First-principles data

When Cs₂PtBr₄Cl₂ (space group #139) is calculated with r2SCAN+rVV10, the electron band mass is 0.63 mₑ.